Calculated properties

r2SCAN predicts that amorphous Co₅₁Cr₁₆Al₈B₂₅ (at.%) (remark: a learned potential made the glass) has a mass per unit volume of 7.20 g/cm3. r2SCAN+U+rVV10 gives MnAgCsCl₄ (P2₁/m) an effective mass of electrons of 0.48 m_0. r2SCAN gives PtPd₂V₃ (P4/mmm) ([110] axis strained uniaxially by +0.8%) an average DOS within approximately ±0.2 eV of the Fermi level of 0.800 states/eV per atom, a strain energy Es of 0.472 meV/atom and a uniaxial stress σ (positive in tension) of 1.336 GPa. Experimentally, MoGe2 (phase not stated) has a band gap of 0 eV (metallic, no gap). r2SCAN gives orthorhombic MoGe₂ a calculated band gap of 0.0 eV. r2SCAN with HSE06 band edges gives Tb at the Sr position (Tb_{Sr}) in VSr₂N₃ (C2/c) (Wyckoff site 8f, x = 0.25, y = 0.11, z = 0.42, optimal growth conditions for forming this defect) (remark: further charges may be stable) a formation energy in the +1 charge state with the Fermi level at the valence band maximum of -1.77 eV and a formation energy in the 0 charge state with the Fermi level at the valence band maximum of 0.73 eV. r2SCAN gives 193Ir Mössbauer spectroscopy of Ga₂IrRhLa (P4/nmm) an Ir IS vs. Ir metal of 1.05 mm/s. r2SCAN predicts that Cu₃K₃P₂ (R-3m) has an effective mass of electrons of 0.45 m_0. r2SCAN+rVV10 predicts that CrTe₅ (P-1) has an ionisation energy of a free-standing layer of 5.07 eV, a vacuum level difference across the freestanding monolayer of 0.00 eV, a calculated ΔEg (free-standing 1L − bulk) of 0.00 eV, an areal magnetization of an isolated monolayer of 0 μB per nm² and an E_exf of 19.2 meV/Å^2. r2SCAN+rVV10 predicts that C9H8N2O6 (P-1) has an E_f of -0.4 eV atom⁻¹. r2SCAN predicts that Cr₄MgCuSe₈ (F-43m) (T/K = 300) has a cutoff frequency for 50% of the phonon heat transport of 38 1/cm and a cutoff frequency for 90% of the phonon heat transport of 91 1/cm. r2SCAN+rVV10 gives Bi₄Au₃ (C2/m) an interband imaginary permittivity ε″ at 3 eV of 7.3 and an interband imaginary permittivity ε″ at 5 eV of 3.6. r2SCAN gives SnCa₂S₃ (Immm) an E_hull of 54 meV/atom, a cohesive energy per atom of 4.46 eV atom⁻¹, a theoretical density of 3.43 g/cm3 and an E_form (SOC) of -1.745 eV atom⁻¹. BEEF-vdW predicts that SnZrSSe₃ (Cm) (remark: doubtful: it includes the strain energy of another functional's geometry) has an E_f of -0.8 eV atom⁻¹. r2SCAN gives Pd₇Ca₃P₂ (Cmmm) a maximum ρλ over the transport axes of 19.3 ×10⁻¹⁶ Ω m². r2SCAN predicts that Al₅Zn₇La (Imm2) has an electric field gradient Vzz at La of 3.47 ×10²¹ V/m², an electric field gradient asymmetry η at the lanthanum nucleus of 0.56, an unsigned quadrupole coupling constant (QCC) of La of 17.3 MHz and a highest pure quadrupole resonance frequency of lanthanum of 3.58 MHz. r2SCAN predicts that Sn₃Ag₄Ba₂Ge (P-4m2) has a Drude plasma energy ħΩ_p of 4.56 eV, an rms electron group velocity at EF of 6.71 ×10⁵ m/s, a ρ·λ of 16.4 ×10⁻¹⁶ Ω m², a lowest free-carrier plasma energy of 3.28 eV, a Drude plasma energy (maximum over directions) of 5.09 eV and a ρλ along the most favorable axis of 13.2 ×10⁻¹⁶ Ω m². r2SCAN+D4 gives a (0001)-oriented surface of Bi₃SeS₂ (P-3m1) a γ_surf of 0.1 J/m2. PET-OMAD-S (machine-learned potential) predicts that CaZnGe2 (R-3m) (remark: without LO-TO splitting) has a top zone-centre optical mode of 199 1/cm. r2SCAN+rVV10 predicts that C₄H₈Br₂N₄ (P2₁/c) has an E_f of -0.1 eV atom⁻¹. r2SCAN+rVV10 shifted to the HSE06 gap predicts that NbHTeS (R3m) has a calculated energy difference ΔE (absorption onset minus band gap) of 0.85 eV, a direct absorption onset at α = 10 μm⁻¹ of 2.57 eV, an α_dir(589 nm) of 0.00 per μm and a maximum theoretical PV efficiency for a 0.5-micrometer-thick absorber (direct absorption only) of 7.5 %. PBEsol gives Ba2Sc2Ag2SeS5 (Cm) (remark: without LO-TO splitting) a top zone-centre optical mode of 290 1/cm. r2SCAN predicts that GaAuBa (Pnma) has a volume of 26 Å³/atom. r2SCAN gives Ga₂Ni₂RuCuTa₂ (C222) a volume of 14 Å³/atom. r2SCAN+rVV10 gives Fm-3m K2PdCl6(100) on Pm-3m BaSnO3(100), fit 2 an interface separation energy of 0.527 J/m2, a smallest cross-interface atomic separation of 2.62 Å and an interface dipole potential of -1.19 eV. r2SCAN+rVV10 gives Ga₂Lu₂SrOS₆ (P312) an E_f of -1.8 eV atom⁻¹. r2SCAN gives CuPdSe4 (P2/c) a Cu 3d electron count per atom (filled states) of 9.6, a Cu 3d-band center vs. EF (occupied states) of -2.56 eV, a Pd 4d electron count per atom (filled states) of 8.9, a Pd 4d-band center vs. EF (occupied states) of -2.90 eV, a Se 4p electron count per atom (filled states) of 4.3 and a Se 4p-band center vs. EF (occupied states) of -3.41 eV. r2SCAN gives a (110)-oriented surface of stannite SnZnCu₂Se₄ (ZnSnSe₂-terminated, with Cu₂Se₂ beneath) a vacuum work function of 5.3 eV. PET-OMat-S (machine-learned potential) gives Pd3CoPtNi5 (Pm) a lowest zone-centre optic mode frequency (negative when imaginary) of 74.72 1/cm. r2SCAN predicts that Sr2CuRh3O8 (Cm) has a hole effective mass along the a axis of 2.7 m_0, an effective hole mass parallel to b of 3.5 m_0 and an effective hole mass along the ab-plane normal of 28 m_0. r2SCAN predicts that In₂PtCa₈ (C2/m) has a NN Ca–Pt separation of 2.93 Å and a NN Ca–In separation of 3.22 Å. r2SCAN gives a (10-10)-oriented surface of In₃La₉C₂ (P-3m1) (LaIn-terminated, with 2 La beneath) a vacuum work function of 3.1 eV. r2SCAN predicts that Hf₃Se₄ (P6₃/m) has a Drude plasma energy ħΩ_p of 2.00 eV, an rms electron group velocity at EF of 4.37 ×10⁵ m/s, a ρ·λ of 55.7 ×10⁻¹⁶ Ω m², a lowest free-carrier plasma energy of 1.65 eV, a Drude plasma energy (maximum over directions) of 2.15 eV and a ρλ along the most favorable axis of 48.3 ×10⁻¹⁶ Ω m².